rhombohedral Au3TaSe3S (space group R3m); GGA-PBE; cell volume V (hexagonal axes): 681.9 Å³; number of atoms in the cell: 24
monoclinic YSc3AlN5 (space group Cm); PET-OMat-S (machine-learned potential); cell volume V (20 atoms): 233.8 Å³
Pb2Sb2O7 (space group Ima2); r²SCAN; cell volume V: 620.8 Å³; number of formula units Z: 4
tetragonal PbSn2ZnTe4 (space group P4mm); PET-MAD-S 1.6 (machine-learned potential); cell volume V (8 atoms): 250.8 Å³
orthorhombic MgZr3 (space group Fmmm); OFR2; cell volume V: 351.7 Å³; number of formula units Z: 4; volume per atom: 21.98 Å³
NiPtAg12 (space group P-1); GGA-PBEsol; cell volume V: 224.6 Å³; number of atoms in the cell: 14
beta-LiPb (space group Pm-3m); PBE+D3; cell volume V: 43.57 Å³; number of formula units Z: 1
rhombohedral Ni2MnTi3(AsO4)6 (space group R3); r²SCAN+U; cell volume V (hexagonal axes, Z = 3): 1436 Å³
trigonal Hg6S5Se (space group P3m1); GGA-PBEsol; cell volume V (Z = 1): 313.3 Å³
tetragonal SrAuZn3 (space group I4mm); r²SCAN; cell volume V: 206.2 Å³; number of atoms in the cell: 10
rhombohedral MgZr3I6 (space group R-3); r²SCAN+D3; cell volume V (hexagonal axes, Z = 6): 1948 Å³
orthorhombic ZrPdBi (space group Pmma); r²SCAN+D3(BJ); cell volume V: 142.8 Å³; number of atoms in the cell: 6
Cd2GeSiSb4 (space group I-4); SOGGA; cell volume V: 481.2 Å³; number of formula units Z: 2
tetragonal TlAsGe2N4 (space group I-4); GGA-PBEsol; cell volume V (Z = 2): 221.4 Å³
Cu3Mn5Cl16 (space group Cm); r²SCAN+U; cell volume V (Z = 2): 1066 Å³
hexagonal La2Ru6SiGe3 (space group P-6m2); GGA-PBEsol; cell volume V (12 atoms): 203.6 Å³
trigonal AgMnRuBr6 (space group P312); r²SCAN+U+rVV10; cell volume V (9 atoms): 232.8 Å³; volume per atom: 25.87 Å³
monoclinic Ga2Sn2O5 (space group C2/m); r²SCAN+rVV10; cell volume V (18 atoms): 275.6 Å³
Mg3Zn3S5Te (space group P3m1); r²SCAN; cell volume V: 270.8 Å³; number of formula units Z: 1
B1 scandium nitride; PET-OMAD-S (machine-learned potential); cell volume V (Z = 4): 89.09 Å³; volume per atom: 11.14 Å³
LaRhPdAu (space group Pmmm); r²SCAN; cell volume V: 75.36 Å³; number of formula units Z: 1
trigonal Sr3HfRu2O9 (space group P-3m1); GGA-PBEsol; cell volume V: 188.0 Å³; number of atoms in the cell: 15
monoclinic Al2B2AsP3 (space group Pm); HSE06; cell volume V (Z = 1): 129.8 Å³
BaSnF6 (space group Cmme); GGA-PBEsol; cell volume V (32 atoms): 468.9 Å³